With r2SCAN, we obtain for Ni3ZnB2 (C2/m) a density ρ of 7.93 g/cm³, an E<sub>hull</sub> (compound itself excluded from the hull) of -14 meV atom⁻¹, a crystal binding energy relative to isolated atoms of 4.93 eV atom⁻¹ and a Fermi-level density of states of 0.31 per eV per atom.
With r2SCAN, we obtain for crystalline Zr3TaN4 on amorphous ZrO2 (remark: a learned potential made the glass; this method failed its lab check) an effective work function of 3.447 eV.
Calculations on Y<sub>5</sub>Bi<sub>3</sub>S (yttrium bismuth sulfide) (P6<sub>3</sub>/mcm, hexagonal) with r2SCAN+rVV10 yield a Fermi-level density of states of 0.55 per eV per atom.
Calculations on WMoSi (tungsten molybdenum silicide) (Pmmn, orthorhombic) with PBEsol yield a lowest Γ-point phonon frequency excluding acoustic modes (imaginary reported as negative) of 124.8 1/cm, an e-ph coupling constant of 0.405 and an electronic mean free path ℓ at 300 K of 7.443 nm.
With r2SCAN shifted to the HSE06 gap, we obtain for Na<sub>6</sub>(PF<sub>6</sub>)F<sub>6</sub> (P-1, triclinic) a theoretical optical absorption onset relative to E<sub>g</sub> of 0.01 eV, a direct absorption onset at α = 10 μm⁻¹ of 2.38 eV, a direct optical absorption coefficient α at λ = 589 nm of 0.00 per μm and an ideal solar cell efficiency for a 0.5 μm thick absorber with direct absorption only of 14.8 %.
With r2SCAN, we obtain for CsIF4 (I4/mcm) an energy above hull (E<sub>hull</sub>) of 0.0 meV atom⁻¹, a crystal binding energy relative to isolated atoms of 2.96 eV atom⁻¹, a density ρ of 3.88 g/cm³ and a formation energy with SOC of -2.051 eV atom⁻¹.
Calculations on Zn<sub>2</sub>TeSe (P3m1, trigonal) with r2SCAN and r2SCAN+rVV10 yield a low-frequency dielectric constant of 9.8.
With r2SCAN, we obtain for Mn2Ir5GaB2 (P4/mbm) a Mn 3d partial density of states at the Fermi level per eV per Mn atom of 0.16, an Ir 5d partial density of states at the Fermi level per eV per Ir atom of 0.27, a Ga 4s partial density of states at the Fermi level per eV per Ga atom of 0.011, a Ga 4p partial density of states at the Fermi level per eV per Ga atom of 0.11 and a B 2p partial density of states at the Fermi level per eV per B atom of 0.12.
Calculations on a Sb dopant on a W site (SbW) in TaWS<sub>2</sub>Se<sub>2</sub> (P3m1, trigonal) (substitution level 1/4) with SevenNet-l3i5 (machine-learned potential) (remark: doubtful: it includes the strain energy of another functional's geometry) yield a substitution energy of 3.51 eV.
Calculations on intermetallic La<sub>2</sub>RhAg (R-3m, rhombohedral) with r2SCAN yield a ρλ product along the least favorable axis of 36.0 ×10⁻¹⁶ Ω m².
Calculations on Pm-3n Cr3Si(100) on I4/mmm Ba2ZrS4(001) with r2SCAN+rVV10 yield a shortest interatomic distance across the interface of 2.32 angstrom and a dipole-induced potential shift at the interface of 1.61 eV.
With r2SCAN+rVV10, we obtain for CuPO<sub>3</sub> (Pbcm, orthorhombic) a Bader volume averaged over Cu sites of 16.7 Å³, a Bader volume averaged over P sites of 2.8 Å³ and a Bader volume averaged over O sites of 14.6 Å³.
Calculations on CdBi<sub>4</sub>Sb<sub>4</sub>Se (R3m, rhombohedral) with optB88-vdW yield a DOS near E<sub>F</sub> (about ±0.2 eV) of 0.128 states/eV per atom.
With r2SCAN+SOC, we obtain for free carriers (electrons) in arsenic(V) sulfide (C2/c, monoclinic) a thermoelectric power at 300 K and a carrier density of 1e+18 cm⁻³ of -665 μV K⁻¹, a thermoelectric power at 300 K and a carrier density of 1e+19 cm⁻³ of -466 μV K⁻¹, a thermoelectric power at 300 K and a carrier density of 1e+20 cm⁻³ of -268 μV K⁻¹ and a thermoelectric power at 300 K and a carrier density of 1e+21 cm⁻³ of -71 μV K⁻¹.
Calculations on trigonal dilithium hexafluorozirconate with PBEsol yield a relative permittivity ε<sub>r</sub> (electronic contribution, averaged over directions) of 2.371, a static refractive index n(0) averaged over directions of 1.540 and a birefringence Δn (n<sub>e</sub> − n<sub>o</sub>) of 0.011.
Calculations on a (131)-oriented surface of Mg<sub>5</sub>CdO<sub>6</sub> (magnesium cadmium oxide) (C2/m, monoclinic) (top layer O, then Mg<sub>5</sub>CdO<sub>4</sub>) with r2SCAN yield a surface formation energy of 0.96 J/m².
Calculations on intermetallic Sc<sub>8</sub>Ni<sub>3</sub> (C2/m, monoclinic) with r2SCAN yield an elastic constant C<sub>44</sub> of 37.5 GPa, an elastic constant C<sub>55</sub> of 17.8 GPa, an elastic constant C<sub>66</sub> of 38.6 GPa, an elastic constant C<sub>15</sub> of -1.8 GPa, an elastic constant C<sub>25</sub> of -0.3 GPa and an elastic constant C<sub>35</sub> of -6.1 GPa.
With r2SCAN+U shifted to the HSE06 gap, we obtain for AgCoAsO<sub>4</sub> (I-4, tetragonal) a direct absorption onset at α = 1 μm⁻¹ of 3.51 eV, a theoretical optical absorption onset relative to E<sub>g</sub> of 0.76 eV, a direct absorption onset at α = 10 μm⁻¹ of 4.92 eV, a direct optical absorption coefficient α at λ = 589 nm of 0.00 per μm and an ideal solar cell efficiency for a 0.5 μm thick absorber with direct absorption only of 1.3 %.
Calculations on AuClF (P-1) with r2SCAN+rVV10 yield a closest Au–F contact distance of 1.94 angstrom and a closest Au–Cl contact distance of 2.28 angstrom.
Calculations on intermetallic La<sub>2</sub>Ag<sub>6</sub>Ga<sub>3</sub> (P-62m, hexagonal) with r2SCAN yield an absorption cross section per particle volume (C<sub>abs</sub>/V) for a small sphere immersed in water, 400 to 700 nm of 24 μm²/μm³ and an absorption cross section per particle volume (C<sub>abs</sub>/V) for a small sphere immersed in water, 700 to 1350 nm of 4.2 μm²/μm³.
Calculations on intermetallic Mg<sub>3</sub>RhPd<sub>2</sub>In<sub>3</sub> (P-62m, hexagonal) with r2SCAN yield an avg. Bader charge (Mg) of 1.57 e, an avg. Bader charge (Rh) of -1.35 e, an avg. Bader charge (Pd) of -1.57 e and an avg. Bader charge (In) of -0.08 e.
Calculations on perovskite lanthanum yttriate with r2SCAN shifted to the HSE06 gap yield an index of refraction for a-polarized light (589 nm) of 2.01, a b-axis refractive index at 589 nm of 1.97 and a refractive index n<sub>c</sub> at 589 nm of 2.02.
Calculations on BaPd4P2 (P42/mnm) with r2SCAN yield a closest Pd–P contact distance of 2.40 angstrom and a closest Ba–P contact distance of 3.19 angstrom.
Calculations on C<sub>15</sub>H<sub>16</sub>N<sub>4</sub>O<sub>2</sub> (Cc, monoclinic) with r2SCAN+rVV10 yield an effective mass m<sub>n</sub>* for electrons 3° away from the c axis of 3.6 m_0.
With HSE06, we obtain for C<sub>12</sub>H<sub>8</sub>N<sub>4</sub>O<sub>14</sub>Pr<sub>2</sub> (C2/c, monoclinic) (remark: 4f levels left out) a theoretical band gap of 4.54 eV.
With r2SCAN, we obtain for a neutral Zn vacancy (next to 8 La) in CaLa2Zn3 (P4/mmm) (24-atom cell, from the pure elements) a formation energy of 1.00 eV.
Calculations on NbSeI<sub>3</sub> (C2/c, monoclinic) with r2SCAN+rVV10 yield a Bader volume averaged over Nb sites of 14.2 Å³, a Bader volume averaged over Se sites of 27.8 Å³ and a Bader volume averaged over I sites of 42.3 Å³.
With r2SCAN, we obtain for the (110) surface of Al11O15N (P1) (remark: may be polar) a surface formation energy of 1.86 J/m².
Calculations on the Mg-Al pair (MgHf–AlHf) in monoclinic hafnium dioxide (P2<sub>1</sub>/c, monoclinic) with HSE06 yield a net spin magnetic moment m<sub>s</sub> at defect charge -3 of 0 μB.
With RPA@r2SCAN, we obtain for D022 niobium trialuminide an enthalpy of formation of -0.46 eV atom⁻¹.
With r2SCAN, we obtain for intermetallic BaZnGa<sub>2</sub>Sn (Imm2, orthorhombic) an average interband contribution to Im(ε) in the 800–2500 nm range of 38.
Calculations on Br6I2In3U (C2/m) with r2SCAN+U shifted to the HSE06 gap yield a refractive index at 589 nm at 18° to the c axis of 1.98, a b-axis refractive index at 589 nm of 1.85 and a refractive index at 589 nm for light polarized at 21° to a of 2.32.